Calculated properties

Q: What does PET-OMAD-S (machine-learned potential) give for HfAu2 [I4/mmm]?
A: The lowest zone-center optical phonon frequency (negative if imaginary) is 104.0 cm-1, the mean coefficient of linear thermal expansion at room temperature is 11.24 ppm/K, the CTE perpendicular to c at room temperature is 12.78 ppm/K, the linear thermal expansivity along c at room temperature is 8.168 ppm/K, the Grüneisen γ(300 K) is 2.434 and the C_p at room temperature is 75.09 J/(mol K).

Q: What does r²SCAN give for Ba2 F4 Mo1 O3 [Cc, No. 9]?
A: The isochoric molar heat capacity at 50 K is 55 J/(mol K), the isochoric molar heat capacity at 100 K is 119 J/(mol K), the isochoric molar heat capacity at 200 K is 183 J/(mol K), the isochoric molar heat capacity at 298 K is 209 J/(mol K), the isochoric molar heat capacity at 600 K is 236 J/(mol K) and the isochoric molar heat capacity at 1000 K is 244 J/(mol K).